Calculated properties

DFT (r2SCAN) predicts that ZrInNiS3 in P-1 has a formation enthalpy of -1.09 eV per atom.
DFT-PBEsol gives NiCoCeAs2 in P4/nmm a formation enthalpy of -0.86 eV per atom.
SevenNet-l3i5 (machine-learned potential) gives Rb2TeBrCl5 in Cm a formation enthalpy of -1.30 eV per atom.
r2SCAN+U+rVV10 gives CrLiRbCl6 in C2 a formation enthalpy of -1.51 eV per atom.
hybrid DFT (HSE06) gives Ir3Mg in Cmmm a formation enthalpy of -0.24 eV per atom.
r2SCAN+rVV10 gives PSe2 in C2/m a formation enthalpy of 0.06 eV per atom.
DFT (r2SCAN) gives SnTaCu in P6_3/mmc a formation enthalpy of 0.16 eV per atom.
DFT (r2SCAN) gives MoZr2C3 in P-3m1 a formation enthalpy of -0.65 eV per atom.
AM05 gives Cu2CoSnS4 in I-42m (remark: not the ground state; doubtful: it includes the strain energy of another functional's geometry) a formation enthalpy of -0.25 eV per atom.
DFT (r2SCAN) gives YbPtP in P-6m2 a formation enthalpy of -1.36 eV per atom.
r2SCAN+rVV10 gives Ge5SbTe4 in I4/mmm a formation enthalpy of 0.03 eV per atom.
DFT (r2SCAN) gives HgLiAgSiS4 in I-4 a formation enthalpy of -0.72 eV per atom.
r2SCAN+U predicts that MnMgF4 in C2/c has a formation enthalpy of -3.36 eV per atom.
r2SCAN+rVV10 predicts that FeAgCl5 in C2/c has a formation enthalpy of -0.86 eV per atom.
r2SCAN+rVV10 predicts that PbRb2Cl4 in Pbam has a formation enthalpy of -1.94 eV per atom.
r2SCAN+rVV10 predicts that ordered Mg0.5Hg0.5Te in I-42d has a formation enthalpy of -0.58 eV per atom.
DFT (r2SCAN) predicts that InTaRh2 in Pmmm has a formation enthalpy of -0.52 eV per atom.
DFT (r2SCAN) gives Ca6SrBa12 in R-3 a formation enthalpy of 0.02 eV per atom.
r2SCAN+rVV10 predicts that Ga2LiSbTe2 in I-4m2 has a formation enthalpy of -0.53 eV per atom.
DFT (r2SCAN) predicts that Hg4SSeTe2 in P1 (remark: doubtful) has a formation enthalpy of -0.19 eV per atom.
DFT (r2SCAN) predicts that ScZr2P in Cmcm has a formation enthalpy of -0.90 eV per atom.
HSEsol gives Ti4Hg3SrO12 in Im-3 a formation enthalpy of -2.39 eV per atom.
DFT (r2SCAN) gives a substitutionally disordered alloy of InxSc1−xTaO4 (x = 0.1) in P2/c a formation enthalpy of -3.40 eV per atom.
DFT (r2SCAN) predicts that NpScPmO6 in P-31c has a formation enthalpy of -3.47 eV per atom.
DFT (LDA) gives AuMoZr2 in P4/mmm a formation enthalpy of -0.40 eV per atom.
r2SCAN+rVV10 predicts that ZnGaPO in P3 has a formation enthalpy of -1.02 eV per atom.
DFT (r2SCAN) predicts that ZrCu2F8 in I222 has a formation enthalpy of -2.80 eV per atom.
DFT (r2SCAN) predicts that InGaTe2 in R3m has a formation enthalpy of -0.44 eV per atom.
DFT (r2SCAN) predicts that LaRuIrP2 in P4/nmm has a formation enthalpy of -1.16 eV per atom.
DFT (r2SCAN) predicts that Zn9YCa2 in R-3m has a formation enthalpy of -0.31 eV per atom.
DFT (r2SCAN) predicts that NiCoFeCr in Pm has a formation enthalpy of 0.10 eV per atom.
optB86b-vdW gives NbW6CN6 in P3m1 (remark: doubtful: it includes the strain energy of another functional's geometry) a formation enthalpy of -0.46 eV per atom.